CoTaSi2 in Immm by DFT-r2SCAN -> ρ_calc 9.57 g/cm3, decomposition energy (negative if stable) 42 meV atom⁻¹, crystal binding energy relative to isolated atoms 6.02 eV atom⁻¹, total DOS at the Fermi energy 0.55 per eV per atom
ZrSc2O5 in P2_1/c by DFT-r2SCAN -> calculated minimum direct energy gap 4.37 eV
Fe5NbP6O24 in P1 by r²SCAN+U -> Fe 3d PDOS per atom integrated over occupied states 5.8, occupied Fe 3d band centre relative to the VBM -5.41 eV, Nb 4d PDOS per atom integrated over occupied states 2.5, occupied Nb 4d band centre relative to the VBM -6.17 eV, P 3p PDOS per atom integrated over occupied states 1.0, occupied P 3p band centre relative to the VBM -6.39 eV
SnMoV4 in P4/mmm by r²SCAN+SOC -> magnetocrystalline anisotropy constant 0.63 MJ/m³, E_MAE 0.18 meV per magnetic atom
In2CuAsSe2 in I-4m2, -3% (001) biaxial strain by DFT-PBEsol -> lowest optical phonon frequency at Γ (imaginary shown as negative) 40.67 cm⁻¹
In3CoY3Ge2 in P-62m by DFT-r2SCAN -> product of resistivity and electron mean free path along the least favourable axis 39.4 ×10⁻¹⁶ Ω m²
cotunnite-type calcium fluoride by DFT-r2SCAN -> energy above the convex hull 35 meV atom⁻¹, crystal binding energy relative to isolated atoms 5.49 eV atom⁻¹, ρ_calc 3.52 g/cm3 [lab value: CaF2 (CaF2 type, Fm-3m): density 3.18 g/cm³; CaF2 (Fm-3m): cohesive energy 372.6 kcal/mol]
Fm-3m ScB12(110) on P-4m2 InGaAs2(100) [zincblende (110)] by r²SCAN+rVV10 (remark: this method failed a lab check: work of separation) -> work per unit area to separate the interface into two free surfaces 2.03 J/m2
Bi3Mg2Sb3O14 in R-3m, holes by HSE06+SOC -> (S²σ/τ)_max at T = 300 K 12 ×10¹⁰ W/(m K² s), (S²σ/τ)_max at T = 600 K 16 ×10¹⁰ W/(m K² s), (S²σ/τ)_max at T = 900 K 17 ×10¹⁰ W/(m K² s)
Th2P2Te in Pnma by DFT-r2SCAN -> ρ_calc 8.06 g/cm3, crystal binding energy relative to isolated atoms 5.69 eV atom⁻¹, total DOS at the Fermi energy 0.042 per eV per atom
(10-10) Sn3Ti5 surface in P6_3/mcm, outermost layer Sn, subsurface Ti by DFT-r2SCAN -> outward shift δz of outer Sn atoms with respect to mid-slab 0.10 Å
PtCuS2 in Pmna by DFT-r2SCAN -> calculated band gap in the presence of spin-orbit coupling 0.00 eV
HfSi2C3 in P3m1 by PET-OMAD-S (machine-learned potential) -> atomic volume 12.1 A^3/atom
PtPd2Yb in P4/mmm, -0.8% (001) biaxial strain by DFT-HSE06 -> atomic volume 17.2 A^3/atom
MoMnSr2O6 in I4/m by r²SCAN+U -> Mn quadrupolar coupling magnitude 2.59 MHz, highest ν_NQR(Mn) 0.774 MHz, Vzz(Mo) 2.24 ×10²¹ V/m², quadrupole asymmetry parameter for molybdenum 0.03, Mo quadrupolar coupling magnitude 1.19 MHz, highest ν_NQR(Mo) 0.358 MHz
Cs6AlSb3 in P21/m by r²SCAN+rVV10 -> elastic stiffness constant C46 -0.8 GPa